1. CaZn3Ga (Fmm2): GGA-PBEsol volume of the unit cell 367.3 Å³, number of atoms in the cell 20
2. tetragonal ordered In0.2Al0.8N (I-4m2): GGA-PBEsol cell volume 227.3 Å³, number of atoms in the cell 20
3. B1 indium nitride: r2SCAN+rVV10 unit cell volume (Z = 4) 100.3 Å³
4. Bi3Se2S2Cl (C2/m): r2SCAN+rVV10 unit-cell volume 414.7 Å³, number of atoms in the cell 16
5. tetragonal MnCdAl2 (I4/mmm): SevenNet-0 (machine-learned potential) volume of the unit cell 131.4 Å³, number of formula units Z 2
6. monoclinic Sr2Sb5As (Cm): GGA-PBEsol unit cell volume 497.9 Å³, number of formula units Z 2
7. W4SeS7 (Cm): PET-MAD-S 1.6+D3(BJ) (machine-learned potential) unit-cell volume 439.7 Å³, number of formula units Z 2
8. BaRh2GeP (I4mm): optB88-vdW volume of the conventional unit cell 209.2 Å³, number of formula units Z 2
9. rhombohedral CaPbTe2 (R-3m): GGA-PBEsol cell volume V (hexagonal axes) 391.5 Å³, number of atoms in the cell 12
10. triclinic ZrSeF2 (P-1): r2SCAN+rVV10 cell volume (80 atoms) 1354 Å³
11. orthorhombic AuAsTe (Pca21): r2SCAN+rVV10 unit-cell volume (Z = 4) 311.5 Å³, volume per atom 25.96 Å³
12. BaBeAsH (P3m1): r²SCAN volume of the conventional unit cell (Z = 1) 74.09 Å³, volume per atom 18.52 Å³
13. HfZr3Ag8 (Immm): HSE unit cell volume 452.5 Å³, number of formula units Z 2, volume per atom 18.85 Å³
14. orthorhombic Al2PSbO8 (Cmmm): r2SCAN+D3(BJ) unit cell volume (24 atoms) 215.8 Å³
15. trigonal PdNi3Ge2 (P3m1): PET-OMat-S (machine-learned potential) unit-cell volume 155.6 Å³, number of formula units Z 2
16. trigonal SnPb2S3 (P-3m1): GGA-PBEsol unit-cell volume 150.3 Å³, number of formula units Z 1